Computed values

## GaAu$_{2}$Sr [R-3m]
DFT-HSE06 results
cell volume (hexagonal axes, 12 atoms): 289.8 Å³

## KNdF4 [Pnma]
r2SCAN0 results
cell volume (24 atoms): 357.4 Å³

## Al$_{3}$Ga$_{2}$O$_{8}$ [C2/m]
DFT-PBEsol results
cell volume: 254.1 Å³
number of atoms in the cell: 26

## VZrCN [P4/mmm]
PET-MAD-S 1.6 (machine-learned potential) results
cell volume (4 atoms): 44.00 Å³
volume per atom: 11.00 Å³

## Al$_{5}$Re$_{2}$Li [P4/mmm]
DFT-r2SCAN results
cell volume: 116.2 Å³
number of formula units Z: 1

## Cd$_{7}$CaRb$_{24}$I$_{40}$ [I-4m2]
HSEsol results
cell volume (144 atoms): 6299 Å³

## colusite CrCu$_{13}$Ge$_{3}$S$_{16}$
DFT-r2SCAN results
cell volume (Z = 2): 1159 Å³

## TlPtY$_{2}$ [P2$_{1}$/m]
DFT-r2SCAN results
cell volume (Z = 2): 198.8 Å³